First-principles data

[DFT (r2SCAN)] BCl₂KO₃Zn₂ [No. 155]: ω_max(Γ) without LO-TO splitting = 1268 cm^-1, wavenumber of the most intense infrared absorption band = 1268 cm^-1, ratio of strongest-line to total infrared intensity (I_max/I_tot) = 67 %, integrated molar absorption coefficient of the strongest IR line = 2760 km/mol per formula unit, volume-normalised total infrared band strength = 22.24 km/mol per Å³
[r²SCAN, of the electrons alone, at long wavelengths] Cs3BiO4 [Pnma]: optical anisotropy Δn = 0.013, refractive index n = 1.753
[PBE with spin-orbit coupling, by independent particles and with the shift to G0W0's gap, where absorption reaches 1 per μm] Cs₂F₆IrNa [No. 225], gap: G0W0, wavelength: 589, thickness: 500: threshold energy hν for an absorption coefficient of 1 per μm including the spin-orbit interaction = 6.56 eV
[DFT (r2SCAN)] Li₇Mo₂NiO₁₀ [No. 2]: calculated density = 4.31 g/cc, energy above the lowest-energy combination of other phases = 52 meV/atom, energy of cohesion = 4.89 eV per atom, DOS at the Fermi level = 0.15 per eV per atom
[DFT (r2SCAN)] F₆MgSn₂ [No. 14]: V/N = 18.6 A^3/atom
[DFT (PBEsol)] TaMo2Pt [P42/mmc]: density of electronic states g(E) within roughly 0.2 eV on either side of the Fermi level = 1.128 states/eV per atom, polycrystalline shear modulus in the Voigt-Reuss-Hill approximation = 98.17 GPa, Young's modulus (Voigt–Reuss–Hill average) = 262.8 GPa, stiffness matrix element C11 = 519.4 GPa, stiffness matrix element C12 = 161.5 GPa, stiffness matrix element C13 = 149.9 GPa
[DFT (PBEsol)] SrRh2P2 [I4/mmm]: ρλ along the c-axis = 15.01 10⁻¹⁶ Ω m²
[Stillinger-Weber (force field)] SSeTe₂Zn₄ [No. 25]: V/N = 24.9 A^3/atom